Simulation summary

Sb37Ge32Te31 glass by r2SCAN+rVV10 (remark: a learned potential made the glass) => density 5.744 g/cm³, Young's modulus 30.411 GPa, mean coordination 3.117, mean bond length 2.739 Å, formation energy 0.099 eV/atom
Sc5SiSe5 (Cm, No. 8) by DFT (r2SCAN) => density 4.42 g/cm³, energy above competing phases 40 meV/atom, cohesive energy 5.12 eV/atom, states at Fermi level 0.26 per eV per atom
Li3Zn2SbO6 (C2/m, No. 12) by DFT (r2SCAN) => density 5.31 g/cm³, energy above competing phases 12 meV/atom, cohesive energy 4.13 eV/atom
TiO2-Bi2O3 glass (molar ratio 91.9:8.1) by r2SCAN+rVV10 (remark: a learned potential made the glass) => density 4.86 g/cm³
NaSiB (P63/mmc) by DFT (r2SCAN) => density 2.15 g/cm³, cohesive energy 4.02 eV/atom, states at Fermi level 0.072 per eV per atom
Sc6NiCu (I4/mmm, No. 139) by DFT (r2SCAN) => density 3.91 g/cm³
rock-salt MgSe (Fm-3m), -1% biaxial strain in the (001) plane by DFT (r2SCAN) => density 4.265 g/cm³, mean distance to the nearest neighbour 2.705 Å, shortest distance from Mg to its first shell of neighbours 2.705 Å, longest distance from Mg to its first shell of neighbours 2.749 Å, strain normal to the (001) plane 0.610 %; vs experiment: unstrained MgSe (rock salt, Fm-3m): density = 4.21 g/cm³
ZnO-HfO2-Al2O3 glass (molar ratio 65.3:29.5:5.3) by r2SCAN+rVV10 (remark: a learned potential made the glass) => density 6.685 g/cm³, Young's modulus 116.112 GPa, mean coordination of the cations 4.788, mean bond length 2.011 Å, formation energy -2.490 eV/atom
Sb40Se34Te26 glass by r2SCAN+rVV10 (remark: a learned potential made the glass) => density 5.49 g/cm³
LuCu2 (Fd-3m, No. 227) by DFT (r2SCAN) => density 10.54 g/cm³, mean distance to the nearest neighbour 2.710 Å, lattice constant a 7.248 Å, mean distance from the Cu site to its 6 nearest neighbours 2.563 Å
CsHf8N10 (R-3m, No. 166) by r2SCAN+rVV10 => density 10.33 g/cm³, cohesive energy 7.21 eV/atom, states at Fermi level 0.111 per eV per atom
Cd5STe3Se (P1, No. 1) by hybrid DFT (HSE06) => density 5.510 g/cm³, mean distance to the nearest neighbour 2.666 Å, lattice constant a 6.342 Å, lattice constant b 7.753 Å, lattice constant c 7.767 Å, mean distance from Te to its 4 nearest neighbours 2.831 Å
NaAuIn3Sn (Cmcm) by DFT (r2SCAN) => density 7.64 g/cm³, energy above competing phases 56 meV/atom, cohesive energy 2.74 eV/atom, states at Fermi level 0.26 per eV per atom
TiSn(BO3)2 (R-3, No. 148) by DFT (r2SCAN) => density 4.24 g/cm³, energy above competing phases 66 meV/atom, cohesive energy 6.24 eV/atom
CeRuGe5 (C2/m, No. 12) by DFT (r2SCAN) => density 7.32 g/cm³, energy above competing phases 159 meV/atom, cohesive energy 4.52 eV/atom, states at Fermi level 0.45 per eV per atom
Ca4AsPO (I4mm, No. 107) by DFT (r2SCAN) => density 3.024 g/cm³, mean distance to the nearest neighbour 2.550 Å, lattice constant a 4.508 Å, lattice constant c 15.25 Å, mean distance from the P site to its 9 nearest neighbours 3.106 Å
Be2ThB2O7 (Pmn21, No. 31) by r2SCAN+rVV10 => density 6.38 g/cm³, energy above competing phases 33 meV/atom, cohesive energy 7.04 eV/atom
Te36Sb27Ge22Sn15 glass by r2SCAN+rVV10 (remark: a learned potential made the glass) => density 5.90 g/cm³
HfPdAs (P-62m, No. 189) by DFT (r2SCAN) => density 11.77 g/cm³, energy above competing phases 109 meV/atom, cohesive energy 5.30 eV/atom, states at Fermi level 0.56 per eV per atom
Ba2Ag2Au4Al (I4/mmm, No. 139) by DFT (r2SCAN) => density 9.90 g/cm³
BaHgS2 (Pmc21, No. 26) by r2SCAN+rVV10 => density 6.01 g/cm³, energy above competing phases -24 meV/atom, cohesive energy 3.68 eV/atom; vs experiment: density = 5.92 g/cm³ (measured density)
AgGaTe2 (R-3m, No. 166) by DFT (r2SCAN) => density 7.247 g/cm³, mean distance to the nearest neighbour 2.896 Å, lattice constant a 4.101 Å, lattice constant c 20.43 Å, mean distance from the Ag site to its 6 nearest neighbours 2.957 Å; vs experiment: AgGaTe2 (chalcopyrite, I-42d): density = 6.05 g/cm³ (X-ray)
spinel CoCr2O4 (Fd-3m) by DFT (r2SCAN) => density 5.24 g/cm³, energy above competing phases -42 meV/atom, cohesive energy 5.42 eV/atom; vs experiment: density = 5.14 g/cm³ (cubic)
Al2O3-TeO2 glass (molar ratio 60:40) by r2SCAN+rVV10 (remark: a learned potential made the glass) => density 4.014 g/cm³, Young's modulus 108.864 GPa, mean coordination of the cations 4.406, mean bond length 1.840 Å, formation energy -2.598 eV/atom
PtIrTe3 (R-3m, No. 166) by r2SCAN+D4 => density 10.74 g/cm³, energy above competing phases 48 meV/atom, states at Fermi level 0.54 per eV per atom
HoCo3B2 (P6/mmm), +1.5% uniaxial strain along [11-20] by DFT (PBEsol) => density 9.593 g/cm³, mean distance to the nearest neighbour 2.185 Å, shortest distance from B to its first shell of neighbours 2.049 Å
Fe57B20P13Co10 glass by DFT (r2SCAN) (remark: a learned potential made the glass) => density 7.01 g/cm³
LiBa2InTe3 (P3m1, No. 156) by r2SCAN+rVV10 => density 4.82 g/cm³, energy above competing phases 97 meV/atom, cohesive energy 3.74 eV/atom
NaAg3Sr2S4 (Cm, No. 8) by DFT (r2SCAN) => density 4.748 g/cm³, mean distance to the nearest neighbour 2.713 Å, lattice constant a 15.94 Å, lattice constant b 4.317 Å, lattice constant c 7.468 Å, β of the conventional cell 117.8 °
Ta2O5-ZrO2-HfO2 glass (molar ratio 29.9:39:31.2) by r2SCAN+rVV10 (remark: a learned potential made the glass) => density 7.464 g/cm³, Young's modulus 124.755 GPa, mean coordination of the cations 6.180, mean bond length 2.062 Å, formation energy -3.358 eV/atom
Ba2SmMgN3 (P21, No. 4) by DFT (r2SCAN) => density 5.96 g/cm³, energy above competing phases 80 meV/atom
Ti2Cu3Ag (P-6m2, No. 187) by DFT (r2SCAN) => density 7.805 g/cm³, mean distance to the nearest neighbour 2.491 Å, lattice constant a 4.338 Å, lattice constant c 5.148 Å, mean distance from Cu to its 11 nearest neighbours 2.682 Å, mean distance from Ag to its 11 nearest neighbours 2.700 Å